First-principles data

According to r²SCAN, Ti2TcHg in P4/mmm has a total magnetic moment of 0.00 μB per formula unit.
At the r²SCAN level, NaLi2ErO3 in P21/c (remark: 4f moments left out) shows a total magnetic moment of 0.00 μB per formula unit.